DFT results

crystal & symmetry & method & result \\
\hline
LiPd & #187 & DFT (r2SCAN) & average on-site force constant of Li 49 N/m; average on-site force constant of Pd 111 N/m \\
CaHgO$_{2}$ & #166 & DFT (r2SCAN) & average on-site force constant of Ca 135 N/m; average on-site force constant of Hg 258 N/m; average on-site force constant of O 180 N/m \\
alpha-cobalt sulfate & - & r2SCAN+U & average on-site force constant of Co 163 N/m; average on-site force constant of S 1215 N/m; average on-site force constant of O 368 N/m \\
Al$_{2}$CaO$_{7}$Sb$_{2}$ & #155 & DFT (r2SCAN) & average on-site force constant of Ca 91 N/m; average on-site force constant of Al 457 N/m; average on-site force constant of Sb 373 N/m; average on-site force constant of O 246 N/m \\
As$_{4}$MgSi$_{2}$Zn & #82 & DFT (r2SCAN) & average on-site force constant of Mg 109 N/m; average on-site force constant of Zn 91 N/m; average on-site force constant of Si 207 N/m; average on-site force constant of As 172 N/m \\
Bi$_{4}$Pd$_{4}$Zr$_{3}$ & #121 & DFT (r2SCAN) & average on-site force constant of Zr 147 N/m; average on-site force constant of Pd 135 N/m; average on-site force constant of Bi 137 N/m \\
GeO2 & I-42d & DFT (r2SCAN) & average on-site force constant of Ge 612 N/m; average on-site force constant of O 315 N/m \\
B$_{6}$Co$_{20}$Mn$_{3}$ & #225 & DFT (r2SCAN) & average on-site force constant of Mn 145 N/m; average on-site force constant of Co 192 N/m; average on-site force constant of B 162 N/m \\
LiLa2HO3 & Immm & DFT (r2SCAN) & average on-site force constant of Li 97 N/m; average on-site force constant of La 191 N/m; average on-site force constant of O 114 N/m; average on-site force constant of H 67 N/m \\
AgC2N2H4S & P-1 & r2SCAN+rVV10 & average on-site force constant of Ag 80 N/m; average on-site force constant of C 786 N/m; average on-site force constant of N 687 N/m; average on-site force constant of H 248 N/m; average on-site force constant of S 215 N/m \\
MgAlF6 & Fm-3m & DFT (r2SCAN) & average on-site force constant of Mg 150 N/m; average on-site force constant of Al 267 N/m; average on-site force constant of F 127 N/m \\
Cu$_{2}$GeMnTe$_{4}$ & #121 & r2SCAN+rVV10 & average on-site force constant of Cu 73 N/m; average on-site force constant of Mn 88 N/m; average on-site force constant of Ge 150 N/m; average on-site force constant of Te 123 N/m \\
Cs2HgO2 & I4/mmm & r2SCAN+rVV10 & average on-site force constant of Cs 37 N/m; average on-site force constant of Hg 257 N/m; average on-site force constant of O 136 N/m \\
Sr4MgSi2N6 & Fddd & DFT (r2SCAN) & average on-site force constant of Sr 110 N/m; average on-site force constant of Mg 154 N/m; average on-site force constant of Si 528 N/m; average on-site force constant of N 239 N/m \\
C$_{10}$H$_{8}$CdN$_{2}$O$_{2}$S$_{2}$ & #14 & r2SCAN+rVV10 & average on-site force constant of N 746 N/m; average on-site force constant of H 230 N/m; average on-site force constant of Cd 104 N/m; average on-site force constant of C 774 N/m; average on-site force constant of O 284 N/m; average on-site force constant of S 214 N/m \\
Ba$_{4}$P$_{2}$S & #227 & r2SCAN+rVV10 & average on-site force constant of Ba 67 N/m; average on-site force constant of P 69 N/m; average on-site force constant of S 50 N/m \\